cubic MnIr<sub>2</sub>Ge in Fm-3m / WC / volume of the conventional unit cell: 223.3 Å³ / number of atoms in the cell: 16
tetragonal Co<sub>2</sub>VGa in P4/mmm / r²SCAN / volume of the unit cell (Z = 1): 47.44 Å³